Simulation summary

We ran r2SCAN+rVV10 shifted to the HSE06 gap on Cl6 K1 Ru1 Zn1 (space group #149) and found that its refractive index at 589 nm (across c) is 2.27 and its refractive index at 589 nm (along c) is 1.90.